First-principles data

| formula | symmetry | system | theory | result |
|---|---|---|---|---|
| Ni2RuZnN | P4/mmm | - | DFT (r2SCAN) | calculated energy band gap 0.0 eV |
| Zn2Sn2Sb3As | C2 | - | r²SCAN+rVV10 | electron effective mass for density of states calculations 0.024 m₀; effective density of states in the conduction band at room temperature 9.4e+16 cm^-3; energy separation between the two lowest conduction bands 0.73 eV; hole effective mass 0.24 m₀; DOS effective mass m*_DOS (holes) 0.48 m₀; valence band effective density of states N_v at room temperature 8.4e+18 cm^-3 |
| Co7Ni2Cu | P3m1 | substitutional Pd on the Ni site (site 2 of 2), 12.5% Pd | DFT (r2SCAN) | density of states N(E) averaged over approximately E_F ± 0.4 eV 0.719 states/eV per atom; spin polarisation in the vicinity of the Fermi level -64.32 %; total magnetization of the cell 55.72 μ_B; maximum spin magnetic moment on a single atom 1.925 μ_B |
| InSb-IV | Cmcm | +1.2% uniaxial strain along [100] | DFT (PBEsol) | lowest optical-branch frequency at the BZ center (negative for an imaginary mode) 17.29 cm^-1 |
| AgAlTeSe | I2_12_12_1 | at 300 K | r²SCAN+rVV10 | cubic anharmonic force as a percentage of the harmonic force at classical thermal displacements 22; 4ph percentage of the scattering rate of heat-carrying modes 33; percent of lattice heat conduction due to interband phonon tunneling 18 |
| rhombohedral B4C | - | - | B3LYP | atomic volume 7 Å3/atom |
| YCu4P2(001) | P4_2/mnm | 9.4 Å film | DFT (r2SCAN) | surface formation energy 1.3 J/m2 |
| K2ReF8 | Pnma | - | r²SCAN and HSE06 | high-frequency dielectric constant ε_∞ 2.21; ionic dielectric constant ε_ion 3.15; RI 1.49; double refraction 0.020; sub-gap reflectivity R 0.038; electronic polarisability 10.8 Å³ per formula unit |
| Ca2WO5 | C2/c | - | DFT (r2SCAN) | average high-frequency dielectric constant 4.209; direction-averaged n(0) 2.051 |
| Hg3Cd2Be5Te10 | C2 | - | r²SCAN+rVV10 | formation energy from the elements -0.4 eV atom⁻¹ |
| PdAl | P213 | holes | HSE06 + SOC | thermopower S with 1e+18 carriers/cm³ at 600 K 26 μV K⁻¹; thermopower S with 1e+19 carriers/cm³ at 600 K 26 μV K⁻¹; thermopower S with 1e+20 carriers/cm³ at 600 K 26 μV K⁻¹; thermopower S with 1e+21 carriers/cm³ at 600 K 27 μV K⁻¹ |
| Mg3Y4Al | P4/mmm | - | DFT (PBEsol) | lowest optical-branch frequency at the BZ center (negative for an imaginary mode) 70.02 cm^-1; e-ph resistivity at room temperature (I ∥ ab) 79.45 μΩ-cm; ρ_c (phonon-limited, 300 K) 96.02 μΩ-cm; total EPC strength λ 0.429; average distance an electron travels between collisions at room temperature 2.855 nm |
| VMoB | Pnma | - | DFT (r2SCAN) | resistivity–mean free path product along the worst axis 20.8 ×10⁻¹⁶ Ω m² |
| LiPa5Se8 | I-4 | - | DFT (r2SCAN) | occupation n_6d per Pa atom 2.5; occupation n_5f per Pa atom 2.0; occupied Pa 5f band centre relative to E_F -1.00 eV; occupation n_4p per Se atom 4.3; occupied Se 4p band centre relative to E_F -4.39 eV |
| B6O(01-12) (R-3m) on top of Cr2O3(01-12) (R-3c) | - | - | r²SCAN+rVV10 | work of separation W_sep 3.05 J/m2; d_min (film–substrate) 1.45 Å; interfacial dipole energy 1.62 eV |
| In(101)–ZrO2(−111) (baddeleyite type) interface | - | - | r²SCAN+rVV10 | film–substrate separation 2.22 Å |